Computed values

formula & space group & system & method & remark & result \\
\hline
Nb2Rh2InSb & I-42d & - & r²SCAN & - & hole–LO-phonon Fröhlich coupling α_h 0.171; polaronic binding energy of a hole 5.4 meV; h⁺ polaron eff. mass 0.35 m₀; mean LO phonon frequency ω_LO 32 meV \\
LuNi4Al & F-43m & - & rMS-RPBEl & - & ΔH_f -0.46 eV atom⁻¹ \\
Mg2ZrSn & P4/mmm & - & r²SCAN & - & principal component of the electric field gradient at the magnesium site -1.67 ×10²¹ V/m²; η_Q(Mg) 0.93; magnitude of the Mg quadrupole coupling constant 8.03 MHz; highest zero-field quadrupole resonance frequency of the Mg nuclei 2.15 MHz; principal component of the electric field gradient at the zirconium site -2.40 ×10²¹ V/m²; η_Q(Zr) 0.07 \\
Sr7CaCo2Fe6O24 & Amm2 & - & r²SCAN+U & - & orbital-resolved DOS at E_F for Sr 4d (eV⁻¹ per Sr atom) 0.002; orbital-resolved DOS at E_F for Ca 3d (eV⁻¹ per Ca atom) 0.002; orbital-resolved DOS at E_F for Co 3d (eV⁻¹ per Co atom) 0.12; orbital-resolved DOS at E_F for Fe 3d (eV⁻¹ per Fe atom) 0.11; orbital-resolved DOS at E_F for O 2p (eV⁻¹ per O atom) 0.14 \\
Ca2MnTa2O8 & C2/c & - & r²SCAN+U & - & unsigned on-site spin magnetic moment (Mn, w/ SOC) 4.22 Bohr magnetons \\
La8RhAg2 & C2/m & - & r²SCAN & - & principal component of the electric field gradient at the rhodium site 17.7 ×10²¹ V/m²; η_Q(Rh) 0.65; principal component of the electric field gradient at the silver site 5.18 ×10²¹ V/m²; η_Q(Ag) 0.14 \\
Cd4Te3Se & P-43m & interstitial Te & r²SCAN+rVV10 with HSE06 band edges & - & number of singly occupied orbitals in the +2 charge state 0.00; number of singly occupied orbitals in the +1 charge state 1; number of singly occupied orbitals in the 0 charge state 0.00 \\
LiInSiO4 olivine & - & - & r²SCAN & without LO-TO splitting & maximum zone-center phonon frequency (no LO-TO splitting) 1044 cm-1 \\
AgBi2Se3Cl & P21/m & Sn on the Bi site, Wyckoff 2e, fractional coordinates (0.19, 0.25, 0.93), defect formation energy minimized over allowed chemical potentials & r²SCAN+rVV10 with HSE06 band edges & - & formation energy E_f of the defect with charge +1 for a Fermi level at the top of the valence band 0.09 eV; formation energy E_f of the defect with charge 0 for a Fermi level at the top of the valence band 0.95 eV; formation energy E_f of the defect with charge -1 for a Fermi level at the top of the valence band 1.01 eV \\
Pnma SrGd2O4(001) on Fm-3m KCl(100) & - & - & r²SCAN+rVV10 with HSE06 band edges & 4f levels left out & E_v(SrGd2O4) - E_v(KCl) 1.50 eV; E_c(SrGd2O4) - E_c(KCl) -0.00889 eV \\
MoNi9Ga2 & P4/mmm & - & r²SCAN & - & interband contribution to ε_2 at 3 eV 15; interband contribution to ε_2 at 5 eV 7.3 \\
AuCuAl2O4 & P-6m2 & on the lattice of AuCuGa2O4 & LAK & - & calculated direct gap E_g,dir 2.254 eV \\
MnSnSb & Fmmm & - & r²SCAN & - & bulk modulus B 59 GPa \\
BaAgInSn2 (100) & I-4m2 & - & r²SCAN+rVV10 & - & vacuum work function 3.64 eV \\
CaZnO2 & Pna21 & - & r²SCAN & - & highest phonon frequency ω_max 614 cm-1; highest LO phonon frequency at Γ 614 cm-1; arithmetic mean of the phonon frequencies 302 cm-1; Debye temperature from the mean phonon frequency 579 K; largest gap in the phonon spectrum 15 cm-1; ZPE 56.2 meV atom⁻¹ \\
CuMnGaSe3 & Cm & - & HSE06 & - & calculated minimum direct energy gap 1.43 eV \\